Calculated properties

formula & space group & system & functional & remark & result \\
\hline
Pt (111)/Mo₂N (101) interface & - & - & r²SCAN+rVV10 & - & equilibrium interfacial distance d_0 1.92 angstrom \\
Ta3Pd3Te14 & P21/m & - & r²SCAN+rVV10 & - & enthalpy of formation -0.37 eV per atom \\
ScTi₃S₆ & P-1 & - & r2SCAN & - & elastic constant C11 142 GPa; elastic constant C12 25.5 GPa; elastic constant C13 38.3 GPa; elastic constant C22 124 GPa; elastic constant C23 37.8 GPa; elastic constant C33 123 GPa \\
BaZn₂O₃ & Cmc2₁ & - & PBEsol & - & modulus of elasticity in shear 29 GPa; E-modulus 79 GPa \\
nickel cyanamide (NiCN₂) & P6₃/mmc & - & r2SCAN & - & one-dimensional rms displacement of Ni atoms at 0 K 0.040 angstrom; one-dimensional rms displacement of C atoms at 0 K 0.054 angstrom; one-dimensional rms displacement of N atoms at 0 K 0.057 angstrom \\
NaFeP₂O₈ & P-1 & - & r²SCAN+U & - & enthalpy of formation -2.07 eV per atom \\
LaPdAl₄Ge₂ & R-3m & - & PBEsol & - & lowest optical phonon frequency at Γ (imaginary shown as negative) 66.48 1/cm \\
Ba3In2Sn7 & R-3m & - & r2SCAN & - & Ba 5d contribution to N(E_F) in states per eV per Ba atom 0.36; In 5s contribution to N(E_F) in states per eV per In atom 0.16; In 5p contribution to N(E_F) in states per eV per In atom 0.21; Sn 5s contribution to N(E_F) in states per eV per Sn atom 0.078; Sn 5p contribution to N(E_F) in states per eV per Sn atom 0.33 \\
Y₃BiO₇ & P-1 & - & r2SCAN & - & one-dimensional rms displacement of Y atoms at 298 K 0.068 angstrom; one-dimensional rms displacement of Bi atoms at 298 K 0.056 angstrom; one-dimensional rms displacement of O atoms at 298 K 0.084 angstrom \\
BaCdPH & P63mc & - & rev-vdW-DF2 & without LO-TO splitting & highest-frequency Γ mode without LO–TO splitting 1160 1/cm \\
TbCo2Ge2 & I4/mmm & - & r2SCAN & - & Ge 4p PDOS per atom integrated over occupied states 3.1; Ge 4p-band center vs. E_F (occupied states) -3.58 eV \\
Cu₂Cr₃NbS₈ & P222₁ & - & r2SCAN & - & modulus of elasticity in shear 39.9 GPa; E-modulus 105 GPa; ν 0.31; mass per unit volume 4.28 g/cm^3; inverse volume compressibility 92.6 GPa; universal anisotropy factor A_U 0.05 \\
IrTe₃ & P2₁/c & - & r²SCAN+rVV10 & - & modulus of elasticity in shear 46 GPa; E-modulus 114 GPa \\
BiMg2VO6 & Pnma & - & r²SCAN0 & - & atomic volume 13.0 Å³/atom \\
Co₇Al₂ & P-3m1 & - & r2SCAN & - & bulk modulus 179 GPa \\
ordered SnHf₀.₅Zr₀.₅S₃ & Pmc2₁ & - & CAM-B3LYP & - & computed band gap 4.57 eV \\
Li₃Tb₂YSe₆ & C2/m & - & HSE06 & 4f levels left out & computed smallest valence-to-conduction band separation at the same k-point 2.93 eV \\
Ti₈Ge₂C₃N₃ & P-3m1 & - & r2SCAN & - & average net Bader charge per Ti atom 1.66 e; average net Bader charge per Ge atom -1.04 e; average net Bader charge per C atom -1.88 e; average net Bader charge per N atom -1.86 e \\
dicalcium ferrite (Ca₂Fe₂O₅) & Cmc2₁ & - & r²SCAN+U & - & magnetic moment per atom 0.00 Bohr magnetons per atom \\
Ga(010) on TiSi(001) (FeB structure) & - & - & r²SCAN+rVV10 & - & ideal work of separation (W_sep) 2.17 J/m^2; W_adh (upper limit 2 × metal surface energy) 2.17 J/m^2; equilibrium interfacial distance d_0 1.65 angstrom \\
ScGaN2 & Cmmm & - & evGW0@r²SCAN & - & computed band gap 1.98 eV \\
RuAgSn4 & I4/mcm & - & r2SCAN & - & resistivity–mean free path product along the worst axis 22.8 ×10⁻¹⁶ Ω m² \\
K₂TbErTe₄ & P2/m & - & r²SCAN+rVV10 & 4f levels left out & hull distance 0.0 meV/atom; mass per unit volume 5.48 g/cm^3; formation energy E_f calculated with spin–orbit coupling (SOC) -1.636 eV per atom \\
AgZn₃GaS₅ & P1 & - & HSE06 & - & computed smallest valence-to-conduction band separation at the same k-point 2.91 eV \\
LiCrSe₂ & R-3m & - & HSE06 & - & computed band gap 1.35 eV \\
Ca7Pt2Au2 & Imm2 & - & r2SCAN & - & abs. cross section per particle volume (small sphere in water, 400–700 nm) 41 μm²/μm³; abs. cross section per particle volume (small sphere in water, 700–1350 nm) 5.4 μm²/μm³ \\
MgCoP₄O₁₂ & C2/c & - & r²SCAN+U & - & c_V(298 K) 0.705 J/g·K \\
ordered Ba₀.₅Sr₀.₅As₃ & Cm & - & HSE06 & - & computed band gap 0.00 eV \\
TaRh₂ & Pnma & - & r2SCAN & - & Ta phonon band center 126 1/cm; Rh phonon band center 155 1/cm \\
ordered CsBa₀.₅Ca₀.₅H₃ & Fm-3m & (331) surface plane & r2SCAN & - & E_surf 0.44 J/m^2 \\
C16H20O2 & P-1 & - & HSE06 & - & computed smallest valence-to-conduction band separation at the same k-point 3.82 eV; computed band-gap energy (incl. SOC) 3.76 eV \\
Sr2Zn3Al4Si & P-4m2 & neutral Al vacancy (site 1 of 3), 30-atom cell, from the pure elements & r2SCAN & - & defect formation enthalpy ΔH_f 1.78 eV \\